DFT results

SrSc2O4 (space group Pnma), Cl on O's site, site 4c at 0.29 0.25 0.84
functional: r²SCAN with HSE06 band edges
remark: further charges may be stable
unpaired electron count at charge +1: 0.00
unpaired electron count at charge 0: 1

Li3NbO4 (space group P2/c, #13), titanium on the niobium site (TiNb)
functional: r²SCAN with HSE06 band edges
remark: further charges may be stable
unpaired electron count at charge +1: 0.00
unpaired electron count at charge 0: 1
unpaired electron count at charge -1: 0.00